Computed values

NaLi$_5$MgTe$_4$ in Cmcm, no. 63 | r²SCAN+rVV10 | conduction-band density of states effective mass 0.39 mₑ | hole density-of-states effective mass 2.29 mₑ | smallest vertical gap to the next band up among states near the conduction band edge 0.26 eV | lightest principal electron mass 0.32 mₑ | largest principal value of the conduction-band effective mass tensor 0.49 mₑ | absolute CBM offset between spin channels 0.00 eV